At the HSE06 level, Mg3Fe9O15N (R3m) shows a cell volume (hexagonal axes) of 892.1 Å³ and a number of formula units Z of 3.